DFT results

1. Ti4Cu2Ga5 (space group P2/m, #10): r2SCAN net magnetic moment μ 0.00 μB per atom
2. Cu2GaAlTe4 (space group I-4): r2SCAN+rVV10 shifted to the HSE06 gap calculated optical absorption onset relative to Eg 0.19 eV, optical absorption edge at 10 μm⁻¹ (direct transitions only) 2.33 eV, direct absorption coefficient at 589 nm 4.1 per μm, ideal solar cell efficiency η (thickness L = 0.5 μm, direct absorption) 23.8 %
3. Ag2HgSeCl2 (space group Cmc21, #36): r2SCAN+rVV10 minimum Hg–Se interatomic distance 2.49 angstrom, minimum Ag–Cl interatomic distance 2.57 angstrom
4. Ba2YTaO6 (space group Fm-3m): r2SCAN+rVV10, corrected for spin-orbit coupling E_f -3.54 eV atom⁻¹